Simulation summary

Experimentally, AgCuSe (P4/nmm) has a density of 7.91 g/cm³ (tetragonal). Calculations on silver copper selenide (AgCuSe) (P4/nmm) with r²SCAN+rVV10 yield a crystal density of 8.05 g/cm3, an energy relative to competing phases of 47 meV atom⁻¹, an energy of cohesion of 3.43 eV per atom and a density of states at the Fermi level of 0.07 per eV per atom. With DFT (r2SCAN), we obtain for Li2EuGeO4 (I-42m) a crystal density of 5.39 g/cm3, an energy relative to competing phases of 27 meV atom⁻¹ and an energy of cohesion of 4.98 eV per atom. With DFT (r2SCAN), we obtain for rubidium lanthanum oxide (RbLaO₂) (R3̄m) a crystal density of 5.38 g/cm3, an energy relative to competing phases of -102 meV atom⁻¹ and an energy of cohesion of 5.42 eV per atom. Calculations on ZrIrBe₄ intermetallic (F4̄3m) with DFT (r2SCAN) yield a crystal density of 7.99 g/cm3, an energy relative to competing phases of 72 meV atom⁻¹, an energy of cohesion of 5.16 eV per atom and a density of states at the Fermi level of 0.40 per eV per atom. Calculations on potassium silver iron telluride (KAgFeTe₂) (I4̄m2) with r²SCAN+rVV10 yield a crystal density of 5.35 g/cm3, an energy relative to competing phases of 83 meV atom⁻¹ and an energy of cohesion of 3.22 eV per atom. Calculations on rubidium osmium oxide (RbOsO₄) (I4₁/a) with DFT (r2SCAN) yield a crystal density of 4.98 g/cm3 and an energy of cohesion of 4.77 eV per atom. Calculations on MgAuGa intermetallic (F4̄3m) with DFT (r2SCAN) yield a crystal density of 8.13 g/cm3, an energy relative to competing phases of 21 meV atom⁻¹, an energy of cohesion of 3.08 eV per atom and a density of states at the Fermi level of 0.37 per eV per atom. With DFT (r2SCAN), we obtain for potassium manganese chromium oxide (K₃MnCrO₈) (R3m) a crystal density of 2.89 g/cm3 and an energy of cohesion of 4.34 eV per atom. Calculations on lutetium nickel arsenide (Lu₂NiAs₂) (P6₃/mmc) with DFT (r2SCAN) yield a crystal density of 9.58 g/cm3, an energy relative to competing phases of 36 meV atom⁻¹, an energy of cohesion of 5.13 eV per atom and a density of states at the Fermi level of 0.21 per eV per atom. Calculations on lithium nickel oxide (LiNi₂O₄) (Fd3̄m) with r²SCANh yield a crystal density of 4.92 g/cm3. As measured, IrAsTe (pyrite-type derivative) has a density of 11.19 g/cm³ (298 K, X-ray density). Calculations on IrAsTe (P213) with DFT (r2SCAN) yield a crystal density of 10.98 g/cm3, an energy relative to competing phases of -52 meV atom⁻¹ and an energy of cohesion of 4.59 eV per atom. With r²SCAN+rVV10, we obtain for Th3Si4Cl2 (P-3m1) a crystal density of 7.01 g/cm3, an energy of cohesion of 5.75 eV per atom and a density of states at the Fermi level of 0.40 per eV per atom. With DFT (r2SCAN), we obtain for AuBe5-type ZrNi5 (F-43m) a crystal density of 8.70 g/cm3, an energy relative to competing phases of 0 meV atom⁻¹, an energy of cohesion of 5.13 eV per atom and a density of states at the Fermi level of 0.68 per eV per atom. Experiment gives PbS (Fm-3m) a density of 7.5 g/cm³ (300 K). Calculations on lead sulfide (PbS) (P6₃/mmc) with DFT-PBEsol yield a crystal density of 7.630 g/cm3, an average nearest-neighbour interatomic distance of 2.969 angstrom, a cell parameter a of 4.066 angstrom, a c of 7.273 angstrom and a closest interatomic contact involving lead of 2.969 angstrom. Calculations on GaSbTeZn (Cm) with r²SCAN+rVV10 yield a crystal density of 5.63 g/cm3, an energy relative to competing phases of 25 meV atom⁻¹ and an energy of cohesion of 2.85 eV per atom. Calculations on rhodium zirconium nitride (RhZr₂N₂) (I4/mmm) with DFT (r2SCAN) yield a crystal density of 8.25 g/cm3, an energy of cohesion of 6.92 eV per atom and a density of states at the Fermi level of 0.276 per eV per atom. With r²SCAN+rVV10, we obtain for beta-Cl₄Re a crystal density of 4.59 g/cm3, an energy relative to competing phases of -16 meV atom⁻¹ and an energy of cohesion of 3.55 eV per atom. With DFT (r2SCAN), we obtain for antiperovskite CInLa₃ a crystal density of 6.23 g/cm3, an energy of cohesion of 4.82 eV per atom and a density of states at the Fermi level of 0.55 per eV per atom. Calculations on radium aluminum telluride (RaAl₂Te₄) (P4/nbm) with r²SCAN+rVV10 yield a crystal density of 5.14 g/cm3, an energy relative to competing phases of -60 meV atom⁻¹ and an energy of cohesion of 3.78 eV per atom. With DFT-PBE, we obtain for lanthanum rhenium oxide (La₂ReO₆) (I4/mmm) a crystal density of 7.33 g/cm3, an energy of cohesion of 6.53 eV per atom and a density of states at the Fermi level of 0.39 per eV per atom. Calculations on CrF₂Fe₂O₄ (P4₂/mnm) with r²SCAN+rVV10 yield a crystal density of 4.87 g/cm3, an energy relative to competing phases of 97 meV atom⁻¹, an energy of cohesion of 5.05 eV per atom and a density of states at the Fermi level of 0.57 per eV per atom. Calculations on TiMnBe₄ intermetallic (F4̄3m) with DFT (r2SCAN) yield a crystal density of 3.90 g/cm3, an energy of cohesion of 4.15 eV per atom and a density of states at the Fermi level of 0.253 per eV per atom. Calculations on barium mercury oxide (BaHgO₃) (Pm3̄m) with DFT (r2SCAN) yield a crystal density of 8.47 g/cm3, an energy relative to competing phases of 206 meV atom⁻¹, an energy of cohesion of 3.43 eV per atom and a density of states at the Fermi level of 0.19 per eV per atom. With r²SCAN+rVV10, we obtain for ordered Sn₁.₈Si₃.₂O₆S₄ (Cm) a crystal density of 3.18 g/cm3, an energy relative to competing phases of 52 meV atom⁻¹ and an energy of cohesion of 5.40 eV per atom. When BaPdF4 (KBrF4 type, I4/mcm) is measured, the density is 5.17 g/cm³ (pycnometry). Calculations on barium palladium fluoride (BaPdF₄) (P4₂/mmc) with r²SCAN+rVV10 yield a crystal density of 4.46 g/cm3, an energy relative to competing phases of 64 meV atom⁻¹ and an energy of cohesion of 4.48 eV per atom. Calculations on Na2CoGeO4 (P2/c) with r²SCAN+U yield a crystal density of 4.86 g/cm3 and an energy relative to competing phases of 35 meV atom⁻¹. With DFT (r2SCAN), we obtain for Li₈Fe₃Pd₉ intermetallic (Pmmm) a crystal density of 7.30 g/cm3, an energy relative to competing phases of 41 meV atom⁻¹, an energy of cohesion of 3.48 eV per atom and a density of states at the Fermi level of 0.31 per eV per atom. With r²SCAN+rVV10, we obtain for FGaO₄S (Cm) a crystal density of 3.63 g/cm3, an energy relative to competing phases of 39 meV atom⁻¹ and an energy of cohesion of 4.51 eV per atom. Calculations on BaCs₂O₄Si (P2₁/m) with DFT (r2SCAN) yield a crystal density of 5.07 g/cm3 and an energy of cohesion of 5.06 eV per atom. Measurements on LaSb (Fm-3m) find a cohesive energy of 4.73 eV per atom (heats of formation). Calculations on rock-salt LaSb (Fm-3m) with DFT (r2SCAN) yield a crystal density of 6.12 g/cm3, an energy relative to competing phases of -291 meV atom⁻¹, an energy of cohesion of 4.77 eV per atom and a density of states at the Fermi level of 0.059 per eV per atom. With r²SCAN+rVV10, we obtain for lead cadmium telluride (Pb₄CdTe₅) (I4/m) a crystal density of 7.98 g/cm3, an energy relative to competing phases of 34 meV atom⁻¹ and an energy of cohesion of 3.09 eV per atom. With r²SCAN+rVV10, we obtain for potassium manganese telluride (K₂MnTe₂) (Ibam) a crystal density of 3.64 g/cm3, an energy relative to competing phases of -37 meV atom⁻¹ and an energy of cohesion of 3.14 eV per atom.